Calculated properties

cubic TiBaO3
functional: GGA-PBE
volume of the unit cell: 65.69 Å³
number of formula units Z: 1